First-principles data

Compound, Space group, System, Theory, Remark, Result, experimental value
Mo₅W₄Al, "P4/mmm, #123", cell parameters taken from Ta₅W₄Al, PBEsol, -, "near-Fermi-level density of states (DOS, window half-width ≈ 0.2 eV) 0.774 states/eV per atom; VRH shear modulus G 87.31 GPa; Hill-averaged Young's modulus 227.6 GPa; c11 341.0 GPa; c12 117.4 GPa; c13 131.7 GPa", -
AgRhCuSi, "F4̄3m, #216", -, HSE06, -, "near-Fermi-level density of states (DOS, window half-width ≈ 0.2 eV) 0.357 states/eV per atom; ⟨vF⟩ 9.372 10⁵ m/s; VRH shear modulus G 25.33 GPa; Hill-averaged Young's modulus 72.49 GPa; c11 187.1 GPa; c12 168.6 GPa", -
RbIn₂TiCl₆, "R3, #146", -, AM05, -, "near-Fermi-level density of states (DOS, window half-width ≈ 0.2 eV) 0.685 states/eV per atom; spin polarisation of the electronic states near the Fermi level 100 %; largest atomic spin magnetic moment 0.957 μ_B", -
FeNi, "Pmma, #51", cell parameters taken from FePd, r²SCAN, -, "near-Fermi-level density of states (DOS, window half-width ≈ 0.2 eV) 0.698 states/eV per atom; ⟨vF⟩ 3.618 10⁵ m/s; spin polarisation of the electronic states near the Fermi level -59.89 %; largest atomic spin magnetic moment 3.192 μ_B", "unstrained Fe0.5Ni0.5 (alloy, Fm-3m): ordered moment 2.6 μB (for Fe, neutron diffraction and magnetometry)"
ScHfW₄, "F4̄3m, #216", -, HISS, -, "near-Fermi-level density of states (DOS, window half-width ≈ 0.2 eV) 0.625 states/eV per atom", -
B₄N₂PAs, "Cm, #8", cell parameters taken from B₄N₂PSb, r²SCAN, -, "near-Fermi-level density of states (DOS, window half-width ≈ 0.2 eV) 0.186 states/eV per atom", -
V₃W₅, "Im3̄m, #229", +1.5% (110) biaxial strain, LDA, -, "near-Fermi-level density of states (DOS, window half-width ≈ 0.2 eV) 0.563 states/eV per atom", -
TiRh, "P4/mmm, #123", -, HSE12s, "doubtful: the average over energy may be far from the value at the Fermi level itself, and can even change the other way", "near-Fermi-level density of states (DOS, window half-width ≈ 0.2 eV) 0.780 states/eV per atom", -